Calculations on NbS (I4₁md) with HSE03 yield a volume of the conventional unit cell (Z = 4) of 122.2 Å³. Calculations on elpasolite CoKRb₂F₆ with r²SCAN yield a volume of the conventional unit cell of 651.2 Å³, a number of formula units Z of 4 and a volume per atom of 16.28 Å³. Calculations on Se₅S (C2) with PBE+D3(BJ) yield a conventional cell volume of 289.7 Å³, a number of formula units Z of 2 and a volume per atom of 24.14 Å³. With r2SCAN+rVV10, we obtain for In₆Tl₅KSe₁₂ (P4/nbm) a cell volume V of 1341 Å³ and a number of formula units Z of 2. Calculations on C₈H₁₂N₂NiO₄S₂ (P2₁) with r2SCAN+rVV10 yield a unit cell volume (58 atoms) of 568.4 Å³. Calculations on MnPSe₃ (R3̄) with PBE0 yield a volume of the unit cell (hexagonal axes, Z = 6) of 803.7 Å³. With PBEsol, we obtain for WRuTiN₃ (P6̄) a unit cell volume of 58.07 Å³ and a number of atoms in the cell of 6. With revPBE, we obtain for BiLuLi₂S₄ (C2/m) a cell volume of 344.3 Å³ and a number of atoms in the cell of 16. With r²SCAN, we obtain for Ru₆Gd₂BC (Fm3̄m) a cell volume V of 581.2 Å³ and a number of formula units Z of 4. Calculations on Fe5ZnAl2 (I4/mmm) with r²SCAN yield a volume of the conventional unit cell of 198.4 Å³ and a number of atoms in the cell of 16. With PBEsol+D3(BJ)-ATM, we obtain for Sr2RuNbO6 (I4/m) a conventional cell volume of 243.0 Å³ and a number of atoms in the cell of 20. Calculations on TaNb2W3 (P4/mmm) with HSE06 yield a unit cell volume (Z = 1) of 100.4 Å³. With PET-MAD-S 1.6 (machine-learned potential), we obtain for Zn3Cd2S2Te3 (Cm) a unit-cell volume of 540.5 Å³, a number of atoms in the cell of 20 and a volume per atom of 27.02 Å³. With PBEsol, we obtain for cubic inverse perovskite Sr₃SiO a volume of the unit cell of 123.9 Å³, a number of formula units Z of 1 and a volume per atom of 24.77 Å³. Calculations on PtCoGe (F4̄3m) with optB86b-vdW yield a volume of the conventional unit cell of 178.3 Å³, a number of formula units Z of 4 and a volume per atom of 14.86 Å³. Calculations on ReMoS₄ (P6̄m2) with PBE+D3(BJ) yield a volume of the unit cell (6 atoms) of 101.7 Å³ and a volume per atom of 16.96 Å³. Calculations on CdTeMoO₆ (P4̄2₁m) with PBE+D3(BJ) yield a conventional cell volume of 254.7 Å³, a number of atoms in the cell of 18 and a volume per atom of 14.15 Å³. Calculations on Hf4Se4Te3S (P3m1) with rVV10 yield a conventional cell volume of 334.0 Å³ and a number of formula units Z of 1. Calculations on Mg₃Al₄Mo(HPO₄)₄(PO₄)₄·8H₂O (P1) with PBE0 yield a unit cell volume (Z = 1) of 803.3 Å³ and a volume per atom of 10.57 Å³. Calculations on NiAs-type PtSb with r²SCAN yield a unit cell volume of 83.62 Å³ and a number of formula units Z of 2. With rigid-ion Morse (force field), we obtain for MgZnO2 (I41/amd) a unit cell volume of 148.6 Å³ and a number of atoms in the cell of 16. With PET-OMAD-S+D3(BJ) (machine-learned potential), we obtain for CdRbI₃ (P6₃mc) a volume of the unit cell (10 atoms) of 371.4 Å³. With r2SCAN+rVV10, we obtain for SnCdLi₂Se₂Te₂ (C2) a cell volume V (Z = 2) of 460.4 Å³. Calculations on K₂RbCs₃Sb₂ (P3m1) with PET-MAD-S 1.6 (machine-learned potential) yield a cell volume of 403.4 Å³ and a number of atoms in the cell of 8.